{"compound": "La3Pt2Si4", "space_group": "#12", "method": "r²SCAN", "bulk modulus B [GPa]": 102}
{"compound": "ordered Ga0.2Al0.8Sb", "space_group": "#44", "method": "r2SCAN+rVV10", "bulk modulus B [GPa]": 57}